First-principles data

According to r²SCAN+rVV10, C$_3$H$_5$N$_9$ [P-1] has an electron effective mass m$_n$* (density of states) of 3.0 m_e, a CB effective density of states at 300 K of 1.3e+20 per cm³, an energy difference between the first and second conduction bands of 0.48 eV, a hole mass of 6.8 m_e, a hole density-of-states effective mass of 6.7 m_e and a hole effective density of states (Nv) at 300 K of 4.4e+20 per cm³.
According to r²SCAN+U+rVV10, RbCoIrCl$_6$ [C2] has an electron effective mass m$_n$* (density of states) of 23 m_e, a CB effective density of states at 300 K of 2.8e+21 per cm³, a splitting between the lowest CB and the next like-spin CB of 0.28 eV, an energy offset to the CBM of the other spin channel of 0.30 eV, a hole mass of 6.3 m_e and a hole density-of-states effective mass of 5.7 m_e.
According to r²SCAN+rVV10, C$_7$H$_5$ON [P-1] has an electron effective mass m$_n$* (density of states) of 3.2 m_e, a CB effective density of states at 300 K of 1.4e+20 per cm³, an energy difference between the first and second conduction bands of 0.17 eV, a hole mass of 17 m_e, a hole density-of-states effective mass of 12 m_e and a hole effective density of states (Nv) at 300 K of 1e+21 per cm³.
At the r2SCAN meta-GGA level, K$_2$ScF$_5$ [C2/m] shows an electron effective mass m$_n$* (density of states) of 8.6 m_e, a CB effective density of states at 300 K of 6.4e+20 per cm³, an energy difference between the first and second conduction bands of 0.19 eV, a hole mass of 31 m_e, a hole density-of-states effective mass of 27 m_e and a hole effective density of states (Nv) at 300 K of 3.5e+21 per cm³.
At the r²SCAN+rVV10 level, C$_{13}$H$_{19}$N$_3$S$_2$ [P-1] shows an electron effective mass m$_n$* (density of states) of 4.9 m_e, a CB effective density of states at 300 K of 2.7e+20 per cm³, an energy difference between the first and second conduction bands of 0.02 eV, a hole mass of 3.3 m_e, a hole density-of-states effective mass of 6.0 m_e and a hole effective density of states (Nv) at 300 K of 3.6e+20 per cm³.
At the r2SCAN meta-GGA level, Tl$_3$Al$_7$S$_{12}$ [P2$_1$] shows an electron effective mass m$_n$* (density of states) of 2.9 m_e, a CB effective density of states at 300 K of 1.2e+20 per cm³, an energy difference between the first and second conduction bands of 0.01 eV, a hole mass of 1.5 m_e, a hole density-of-states effective mass of 2.0 m_e and a hole effective density of states (Nv) at 300 K of 6.8e+19 per cm³.
At the r²SCAN+rVV10 level, Mg$_3$Ga$_2$Se$_6$ [R3] shows an electron effective mass m$_n$* (density of states) of 0.26 m_e, a CB effective density of states at 300 K of 3.3e+18 per cm³, an energy difference between the first and second conduction bands of 1.42 eV, a hole mass of 1.5 m_e, a hole density-of-states effective mass of 4.5 m_e and a hole effective density of states (Nv) at 300 K of 2.4e+20 per cm³.
According to r2SCAN meta-GGA, HgSiF$_6$ [R-3] has an electron effective mass m$_n$* (density of states) of 0.70 m_e, a CB effective density of states at 300 K of 1.5e+19 per cm³, a hole mass of 3.5 m_e, a hole density-of-states effective mass of 8.1 m_e, a hole effective density of states (Nv) at 300 K of 5.8e+20 per cm³ and a VB1–VB2 splitting of 0.13 eV.
According to r2SCAN meta-GGA, La3GaOS5 [Pnma] has an electron effective mass m$_n$* (density of states) of 0.60 m_e, a CB effective density of states at 300 K of 1.2e+19 per cm³, an energy difference between the first and second conduction bands of 0.00 eV, a hole mass of 0.79 m_e, a hole density-of-states effective mass of 0.96 m_e and a hole effective density of states (Nv) at 300 K of 2.4e+19 per cm³.
According to r²SCAN+rVV10, Cs$_2$Ag$_2$ZrS$_4$ [C222] has an electron effective mass m$_n$* (density of states) of 0.60 m_e, a CB effective density of states at 300 K of 1.2e+19 per cm³, an energy difference between the first and second conduction bands of 0.61 eV, a hole mass of 1.0 m_e, a hole density-of-states effective mass of 2.5 m_e and a hole effective density of states (Nv) at 300 K of 1e+20 per cm³.
According to r2SCAN meta-GGA, Ag3F4 [I-42d] has an electron effective mass m$_n$* (density of states) of 6.3 m_e, a CB effective density of states at 300 K of 4e+20 per cm³, a splitting between the lowest CB and the next like-spin CB of 0.05 eV, an energy offset to the CBM of the other spin channel of 0.95 eV, a hole mass of 3.0 m_e and a hole density-of-states effective mass of 2.4 m_e.
According to r2SCAN meta-GGA, KMg(SO4)2 [P-1] has an electron effective mass m$_n$* (density of states) of 2.2 m_e, a CB effective density of states at 300 K of 8e+19 per cm³, a hole mass of 3.2 m_e, a hole density-of-states effective mass of 6.8 m_e, a hole effective density of states (Nv) at 300 K of 4.4e+20 per cm³ and a separation of the two highest valence bands in the VBM spin channel of 0.02 eV.
According to r2SCAN meta-GGA, AlAsO$_4$ [I4$_1$md] has an electron effective mass m$_n$* (density of states) of 0.35 m_e, a CB effective density of states at 300 K of 5.1e+18 per cm³, an energy difference between the first and second conduction bands of 2.83 eV, a hole mass of 1.4 m_e, a hole density-of-states effective mass of 1.4 m_e and a hole effective density of states (Nv) at 300 K of 4.3e+19 per cm³.
According to r2SCAN meta-GGA, Sr$_2$PdF$_6$ [Cmce] has an electron effective mass m$_n$* (density of states) of 32 m_e, a CB effective density of states at 300 K of 4.6e+21 per cm³, an energy difference between the first and second conduction bands of 0.00 eV, a hole mass of 42 m_e, a hole density-of-states effective mass of 29 m_e and a hole effective density of states (Nv) at 300 K of 4e+21 per cm³.
At the r2SCAN meta-GGA level, CeLi₃Se₃ [R3̄, #148] shows an electron effective mass m$_n$* (density of states) of 31 m_e, a CB effective density of states at 300 K of 4.3e+21 per cm³, a splitting between the lowest CB and the next like-spin CB of 0.00 eV, a hole density-of-states effective mass of 37 m_e, a hole effective density of states (Nv) at 300 K of 5.6e+21 per cm³ and a separation of the two highest valence bands in the VBM spin channel of 1.50 eV.
At the r²SCAN+U+rVV10 level, Rb$_2$CaNiBr$_6$ [Fm-3m] shows an electron effective mass m$_n$* (density of states) of 11 m_e, a CB effective density of states at 300 K of 9.2e+20 per cm³, a splitting between the lowest CB and the next like-spin CB of 0.00 eV, a hole mass of 1.6 m_e, a hole density-of-states effective mass of 6.2 m_e and a hole effective density of states (Nv) at 300 K of 3.8e+20 per cm³.